Q: What does r2SCAN+rVV10 give for CsRbH2 (space group P4/mmm, No. 123)?
A: The first-neighbor distance r(Cs–H) is 3.07 Å and the first-neighbor distance r(Rb–H) is 3.07 Å.

Task: estimate the r2SCAN+rVV10 result for LaZnBi2 (space group I4/mmm, No. 139).
Answer: first-neighbor distance r(Zn–Bi) 2.86 Å, dNN(Bi–Bi) 3.34 Å and first-neighbor distance r(La–Bi) 3.40 Å

Q: What does r2SCAN give for Rh2FeGe (space group I4/mmm)?
A: The first-neighbor distance r(Rh–Fe) is 2.62 Å and the first-neighbor distance r(Rh–Ge) is 2.62 Å.

Q: What does r2SCAN give for PdCu2Ag (space group P4/mmm)?
A: The first-neighbor distance r(Cu–Ag) is 2.64 Å and the first-neighbor distance r(Pd–Cu) is 2.64 Å.

Task: estimate the r2SCAN result for La2Ir5P2 (space group P4/mmm, No. 123).
Answer: first-neighbor distance r(Ir–P) 2.31 Å and first-neighbor distance r(La–Ir) 2.93 Å

Q: What does r2SCAN give for CaPbSiO5 (space group C2/c, No. 15)?
A: The first-neighbor distance r(Si–O) is 1.64 Å, the first-neighbor distance r(Pb–O) is 2.04 Å and the first-neighbor distance r(Ca–O) is 2.24 Å.

Task: estimate the r2SCAN+rVV10 result for Fr2Pa2S5 (space group Cmce, No. 64).
Answer: first-neighbor distance r(Pa–S) 2.73 Å and first-neighbor distance r(Fr–S) 3.49 Å

Task: estimate the r2SCAN result for Sr2Pt4Sn3As (space group P-4m2, No. 115).
Answer: first-neighbor distance r(Pt–As) 2.63 Å, first-neighbor distance r(Pt–Sn) 2.63 Å and first-neighbor distance r(Sr–Sn) 3.46 Å

Q: What does r2SCAN give for SrMg6Sn2 (space group P4/mmm)?
A: The first-neighbor distance r(Mg–Sn) is 2.90 Å, the dNN(Mg–Mg) is 3.18 Å and the first-neighbor distance r(Sr–Sn) is 3.60 Å.

Task: estimate the r2SCAN result for YNb2Ru5B2 (space group Cmmm, No. 65).
Answer: first-neighbor distance r(Ru–B) 2.21 Å, first-neighbor distance r(Nb–Ru) 2.67 Å, first-neighbor distance r(Nb–B) 2.72 Å and first-neighbor distance r(Y–B) 2.75 Å

Task: estimate the r2SCAN result for W2MnFe3 (space group R-3m).
Answer: dNN(Fe–Fe) 2.37 Å, first-neighbor distance r(Mn–Fe) 2.41 Å and first-neighbor distance r(W–Mn) 2.78 Å

Task: estimate the r2SCAN+rVV10 result for SbI2F6 (space group P-1, No. 2).
Answer: first-neighbor distance r(Sb–F) 1.88 Å and dNN(I–I) 2.60 Å

Q: What does r2SCAN give for MgCu5 (space group P-62m)?
A: The dNN(Cu–Cu) is 2.52 Å and the first-neighbor distance r(Mg–Cu) is 2.62 Å.

Task: estimate the r2SCAN result for TiTaCAs (space group P63mc, No. 186).
Answer: first-neighbor distance r(Ti–C) 2.19 Å, first-neighbor distance r(Ta–C) 2.22 Å and first-neighbor distance r(Ti–As) 2.61 Å

Q: What does r2SCAN give for CaAl2As2 (space group R-3m, No. 166)?
A: The first-neighbor distance r(Al–As) is 2.52 Å and the first-neighbor distance r(Ca–As) is 3.00 Å.

Q: What does r2SCAN give for La3Pd4Pt2Si6 (space group P4mm, No. 99)?
A: The first-neighbor distance r(Pd–Si) is 2.46 Å, the first-neighbor distance r(Pt–Si) is 2.46 Å and the first-neighbor distance r(La–Si) is 3.24 Å.

Task: estimate the r2SCAN+rVV10 result for PuSnOSe2 (space group P4/nmm, No. 129).
Answer: first-neighbor distance r(Pu–O) 2.33 Å and first-neighbor distance r(Sn–Se) 2.70 Å

Q: What does r2SCAN+rVV10 give for KAgYBr5 (space group C2/c, No. 15)?
A: The first-neighbor distance r(Ag–Br) is 2.67 Å, the first-neighbor distance r(Y–Br) is 2.76 Å and the first-neighbor distance r(K–Br) is 3.19 Å.

Task: estimate the r2SCAN result for Y12Pt6In (space group Im-3).
Answer: first-neighbor distance r(Y–Pt) 2.69 Å and first-neighbor distance r(Y–In) 3.50 Å

Task: estimate the r2SCAN result for NdNpO4 (space group R-3m).
Answer: first-neighbor distance r(Np–O) 2.12 Å and first-neighbor distance r(Nd–O) 2.44 Å

Q: What does r2SCAN+rVV10 give for C5H4ClNO2 (space group P21/c)?
A: The first-neighbor distance r(H–O) is 1.00 Å, the first-neighbor distance r(H–N) is 1.05 Å, the first-neighbor distance r(C–H) is 1.08 Å, the first-neighbor distance r(C–O) is 1.27 Å, the first-neighbor distance r(C–N) is 1.35 Å and the first-neighbor distance r(C–Cl) is 1.71 Å.

Task: estimate the r2SCAN+U result for Bi5MnFe4O15 (space group P1).
Answer: first-neighbor distance r(Mn–O) 1.91 Å, first-neighbor distance r(Fe–O) 1.93 Å and first-neighbor distance r(Bi–O) 2.22 Å

Task: estimate the r2SCAN+U result for K6MnF12 (space group R-3, No. 148).
Answer: first-neighbor distance r(Mn–F) 1.82 Å, dNN(F–F) 2.33 Å and first-neighbor distance r(K–F) 2.56 Å

Task: estimate the r2SCAN result for MgAlF5·2H2O (space group Imma, No. 74).
Answer: first-neighbor distance r(O–H) 0.97 Å, first-neighbor distance r(Al–F) 1.80 Å and first-neighbor distance r(Mg–F) 1.99 Å

Task: estimate the r2SCAN+rVV10 result for Ba2Ca2BiAsO (space group I4mm, No. 107).
Answer: first-neighbor distance r(Ca–O) 2.40 Å, first-neighbor distance r(Ba–O) 2.70 Å, first-neighbor distance r(Ca–As) 3.17 Å and first-neighbor distance r(Ca–Bi) 3.34 Å

Task: estimate the r2SCAN result for CsTi2(PO3F)2(PO4)F2 (space group P2/c, No. 13).
Answer: first-neighbor distance r(P–O) 1.51 Å, first-neighbor distance r(P–F) 1.56 Å, first-neighbor distance r(Ti–F) 1.83 Å and first-neighbor distance r(Cs–F) 3.04 Å

Q: What does r2SCAN give for Ag2CoTi2S6 (space group C2/m, No. 12)?
A: The first-neighbor distance r(Co–S) is 2.28 Å, the first-neighbor distance r(Ag–S) is 2.37 Å and the first-neighbor distance r(Ti–S) is 2.38 Å.

Task: estimate the r2SCAN result for Zr3MnFe8 (space group R3m).
Answer: dNN(Fe–Fe) 2.46 Å, first-neighbor distance r(Zr–Fe) 2.82 Å and first-neighbor distance r(Mn–Fe) 2.87 Å

Task: estimate the r2SCAN+rVV10 result for VW2Se4S2 (space group P3m1, No. 156).
Answer: first-neighbor distance r(V–S) 2.38 Å and first-neighbor distance r(W–Se) 2.52 Å

Task: estimate the r2SCAN result for Ta4Nb2Si3C3 (space group C2/c, No. 15).
Answer: first-neighbor distance r(Ta–C) 2.19 Å, first-neighbor distance r(Nb–C) 2.22 Å and first-neighbor distance r(Nb–Si) 2.64 Å

Task: estimate the r2SCAN result for CaCoSn2 (space group Cmcm).
Answer: first-neighbor distance r(Co–Sn) 2.66 Å and first-neighbor distance r(Ca–Co) 3.03 Å

Task: estimate the r2SCAN+rVV10 result for EuSnI4 (space group P2/m).
Answer: first-neighbor distance r(Sn–I) 3.19 Å and first-neighbor distance r(Eu–I) 3.23 Å